[SevenNet-l3i5+D3(BJ) (machine-learned potential)] C₇H₉NO₆S (P1̄): volume of the unit cell = 435.7 Å³, number of formula units Z = 2
[r2SCAN] Pa₂CBi (R3̄m): volume of the unit cell (hexagonal axes) = 260.2 Å³, number of formula units Z = 3
[GFN1-xTB (tight binding)] GaAl3SbAs3 (P3m1): volume of the unit cell (8 atoms) = 185.5 Å³
[PBEsol] AgPtMn₂ (F222): volume of the unit cell = 236.6 Å³, number of formula units Z = 4
[PBE+D3(BJ)] GaB₃N₃P (Pmm2): volume of the unit cell (Z = 1) = 94.51 Å³
[r2SCAN] Sr₃Ba₂O₅ (C2/m): volume of the unit cell = 375.8 Å³, number of atoms in the cell = 20
[r2SCAN] PtPdTe4 (P21/c): volume of the unit cell = 295.8 Å³, number of atoms in the cell = 12, volume per atom = 24.65 Å³
[PBE] InYAs2N4 (P-4m2): volume of the unit cell (Z = 1) = 107.1 Å³
[Stillinger-Weber (force field)] Hg₂STe (Pmc2₁): volume of the unit cell = 232.6 Å³, number of formula units Z = 2
[r2SCAN] BiGaY₄ (C2/c): volume of the unit cell = 690.2 Å³, number of formula units Z = 4
[r2SCAN] RhIrHfSc (F4̄3m): volume of the unit cell = 271.5 Å³, number of formula units Z = 4
[r2SCAN] AlGa2AsO7 (Cm): volume of the unit cell = 247.0 Å³, number of atoms in the cell = 22, volume per atom = 11.23 Å³